DFT results

formula; symmetry; case; method; remark; result
C16H20Cl2FeMnN6O2; P-1; -; r2SCAN+SOC; -; "magnetocrystalline anisotropy constant 0.0093 MJ/m³; MCA energy 0.027 meV per magnetic atom; net spin magnetization 0.13 T"
Al₂In₂P₃Sb; Cm; -; r2SCAN meta-GGA; without LO-TO splitting; top zone-centre optical mode 431 1/cm
Si₀.₂₆₈C₀.₅₆₁N₀.₁₇₁:H glass (18 at.% H, 2.382 g/cm3); -; -; r2SCAN+rVV10; "a learned potential made the glass; this method failed its lab check; its conductivities tend to be low"; Allen-Feldman thermal conductivity at 600 K 1.31 W/m-K
SmOBr; P4/nmm; -; rev-vdW-DF2; doubtful: the average over energy may be far from the value at the Fermi level itself, and can even change the other way; N(E) within ~0.4 eV of E_F 2.026 states/eV per atom
yttrium telluride (Y₅Te₃); P6₃/mcm; -; r2SCAN+rVV10; -; "unscreened Drude plasma frequency ħω_p 2.82 eV; minimum Drude plasma frequency over polarization directions 2.27 eV; ħω of the lowest plasmon 15.52 eV; −ε′/ε″ (633 nm) 0.32; fraction of incident sunlight absorbed by an opaque specimen 44 %; luminous transmittance T_lum for a 10 nm thin film 39 %"
strontium zinc bismuth phosphide (Sr₂ZnBiP); P2₁/m; holes in the valence band; r2SCAN+SOC; The undoped crystal's own electrons and holes change the coefficient by 10 μV/K or more up to 10¹⁸ per cm³ at 600 K and up to 10¹⁹ at 900 K, and the second set's often at heavier doping and lower temperature too. Those values hang on the gap, and on giving electrons and holes the same relaxation time. r2SCAN usually makes a gap too narrow; "Seebeck coefficient at 300 K and a carrier concentration of 1e+18 cm⁻³ 314 μV/K; Seebeck coefficient at 300 K and a carrier concentration of 1e+19 cm⁻³ 142 μV/K; Seebeck coefficient at 300 K and a carrier concentration of 1e+20 cm⁻³ 46 μV/K"
Sc-Mg-Ni compound Sc₄Mg₃Ni; P4/mmm; -; r2SCAN meta-GGA; -; "EFG V_zz (Ni) 0.16 ×10²¹ V/m²; asymmetry parameter η of the Ni EFG tensor 0.00; magnitude of the Ni quadrupole coupling constant 0.634 MHz; position of the highest-frequency peak in the nickel NQR spectrum 0.317 MHz"
strontium tin germanide (Sr₃Sn₂Ge₂); Immm; -; r2SCAN meta-GGA; -; "ε_2^inter(0.5 eV) 23; ε_2^inter(0.75 eV) 26; ε_2^inter(1 eV) 17; ε_2^inter(1.25 eV) 8.9; ε_2^inter(1.5 eV) 8.0; ε_2^inter(2 eV) 8.2"
Ba2PdAuBi2; P-6m2; -; r2SCAN+rVV10; -; "unscreened Drude plasma frequency ħω_p 2.90 eV; minimum Drude plasma frequency over polarization directions 0.29 eV; ħω of the lowest plasmon 10.25 eV; fraction of incident sunlight absorbed by an opaque specimen 57 %; luminous transmittance T_lum for a 10 nm thin film 37 %; spectral extent of optical hyperbolicity 0.24 eV"
LaBiSe; I4/mmm; -; r2SCAN+rVV10; metallic, and in good metals electrons carry most of the heat; "Pugh's ductility index (B/G) 1.63; longitudinal elastic wave velocity (v_l) 3.82 km s⁻¹; transverse speed of sound 2.22 km s⁻¹; mean sound velocity v_m 2.46 km s⁻¹; Debye temperature (Θ_D) 237 K; minimum lattice contribution to the thermal conductivity 0.48 W/m-K"
wurtzite-stannite SnHgAg₂Se₄; -; dilute C_Se; r2SCAN+rVV10; with a chemical potential of -0.19 eV for the replaced atom; enthalpy of dissolution of the solute from its elemental form 4.11 eV
Tl₂GeS₄; C2/m; -; r2SCAN+rVV10; -; "density ρ 5.47 g/cc; decomposition energy ΔE_d (compound minus competing phases) 22 meV/atom; cohesive energy E_c 3.41 eV per atom"